Computed values

MACE-MPA-0 (machine-learned potential) gives Ta2SnO6 (C2/c) a cell volume (Z = 4) of 483.4 Å³.
DFT-PBEsol predicts that SrCaNiGa (R3m) has a cell volume V (hexagonal axes, Z = 3) of 340.4 Å³ and a volume per atom of 28.36 Å³.